r2SCAN gives MgGa2SnN4 (space group Pmn21) an energy of formation of -0.56 eV/atom.